Simulation summary

| Formula | Space group | Method | Result |
|---|---|---|---|
| monoclinic Tl$_{4}$Sn$_{5}$Sb$_{8}$Se$_{24}$ | #12 | r2SCAN+rVV10 | distance to the convex hull 2 meV per atom; cohesive energy of the solid 3.16 eV atom⁻¹; DOS at the Fermi level 0.09 per eV per atom; bare Sommerfeld coefficient 8.2 mJ/(mol K²); density 6.31 g/cm³; formation energy with SOC -0.362 eV atom⁻¹ |
| orthorhombic Mn$_{2}$TiS$_{4}$ | #74 | r2SCAN meta-GGA | constant-volume heat capacity at 50 K 37.8 J/(mol K); constant-volume heat capacity at 100 K 93.1 J/(mol K); constant-volume heat capacity at 200 K 144.2 J/(mol K); constant-volume heat capacity at 298 K 159.6 J/(mol K); constant-volume heat capacity at 600 K 170.8 J/(mol K); constant-volume heat capacity at 1000 K 172.9 J/(mol K) |